| Formula | Space group | Method | N(E) within ~0.4 eV of EF [states/eV per atom] |
|---|---|---|---|
| monoclinic Nb₃HfC₂N₂ | Cm, No. 8 | mBEEF | 0.357 |
| monoclinic Al₆GaSb₃As₄ | C2/m, No. 12 | HSE06 | 0.281 |